trigonal tellurium (space group P3121) | PET-OMat-S (machine-learned potential) (remark: doubtful: it relaxed to a cell whose proportions differ from the given one's by over 8%) | cell volume V (3 atoms) 105.6 Å³
Cs3F2Br (space group P-3m1) | SevenNet-0+D3(BJ) (machine-learned potential) | conventional cell volume (Z = 1) 199.0 Å³
zinc indium sulfide (space group Cm) | MACE-MPA-0+D3(BJ) (machine-learned potential) | unit cell volume 317.5 Å³ | number of formula units Z 2 | volume per atom 22.68 Å³
AgCuNiSn (space group F-43m) | AM05 | cell volume 236.6 Å³ | number of atoms in the cell 16
LiTiIrSi (space group F-43m) | r2SCAN | cell volume V 211.2 Å³ | number of atoms in the cell 16 | volume per atom 13.20 Å³
Zn3HfO5 (space group Pnma) | r2SCAN | volume of the conventional unit cell (72 atoms) 842.4 Å³
alpha-cristobalite-like carbon dioxide (space group P41212) | PBEsol | volume of the conventional unit cell 90.37 Å³ | number of atoms in the cell 12
GaSiAsO5 (space group P1) | r2SCAN+rVV10 | cell volume V 413.4 Å³ | number of formula units Z 4 | volume per atom 12.92 Å³
LaAuSc2Te6 (space group Cmc21) | r2SCAN | conventional cell volume (40 atoms) 1381 Å³ | volume per atom 34.52 Å³
MoSi2CN3 (space group Pnma) | r2SCAN | unit cell volume 299.0 Å³ | number of formula units Z 4 | volume per atom 10.68 Å³
La2NdAu3Te3 (space group P-62m) | PBE | cell volume V 259.7 Å³ | number of atoms in the cell 9
Hf3SnC4 (space group Pm) | PBEsol | volume of the conventional unit cell 108.1 Å³ | number of atoms in the cell 8
Cd2TeSe (space group R3m) | r2SCAN | unit cell volume (hexagonal axes) 383.6 Å³ | number of formula units Z 3 | volume per atom 31.97 Å³
GeNiSi (space group F-43m) | PBEsol | cell volume V (Z = 4) 170.3 Å³ | volume per atom 14.19 Å³
K3Ag3Ta2S8 (space group C2/c) | r2SCAN+rVV10 | unit cell volume 1724 Å³ | number of atoms in the cell 64 | volume per atom 26.94 Å³
Ta2W2Ru (space group I4/mmm) | PBEsol | unit cell volume 159.6 Å³ | number of formula units Z 2
ZnInNO (space group Pmc21) | HISS+SOC | volume of the unit cell (Z = 2) 107.4 Å³
IrNiFe2Ag3 (space group Cm) | r2SCAN | volume of the conventional unit cell 205.6 Å³ | number of formula units Z 2
CaP2O4 (space group I4/mmm) | SCAN | conventional cell volume (14 atoms) 162.4 Å³
Zr2Se (space group P63/mmc) | PET-OMat-S (machine-learned potential) | conventional cell volume 132.2 Å³ | number of formula units Z 2
Si4SeS (space group P-1) | r2SCAN+rVV10 | cell volume V 264.6 Å³ | number of formula units Z 2 | volume per atom 22.05 Å³
Re3Os (space group Pm-3n) | PBEsol | cell volume V 116.9 Å³ | number of formula units Z 2 | volume per atom 14.61 Å³
Ba4PtTeI2 (space group P2/m) | r2SCAN | conventional cell volume 343.0 Å³ | number of atoms in the cell 8
CuPt-ordered AlGaAs2 | MACE-MPA-0 (machine-learned potential) | volume of the conventional unit cell (hexagonal axes) 282.3 Å³ | number of formula units Z 3
BiMoN3 (space group Ama2) | HSE06 | volume of the conventional unit cell 308.7 Å³ | number of formula units Z 4
Ti2CoCu (space group P4/mmm) | r2SCAN | volume of the conventional unit cell (4 atoms) 54.21 Å³ | volume per atom 13.55 Å³
rock-salt NaF (space group Fm-3m) | PBEsol | volume of the conventional unit cell (Z = 4) 99.18 Å³
TiReFeCo (space group P4mm) | LDA | volume of the conventional unit cell 48.96 Å³ | number of formula units Z 1 | volume per atom 12.24 Å³
TiTa2NbO8 (space group C2/m) | PBE | cell volume (Z = 2) 281.7 Å³
Ti2NbBi (space group P42/mmc) | r2SCAN | cell volume (8 atoms) 151.0 Å³
Tl2MoF5 (space group C2/c) | HSE06 | volume of the unit cell (Z = 4) 613.1 Å³ | volume per atom 19.16 Å³
cobalt(III) oxide (space group Pm) | r2SCAN+U | volume of the conventional unit cell (Z = 2) 96.60 Å³ | volume per atom 9.660 Å³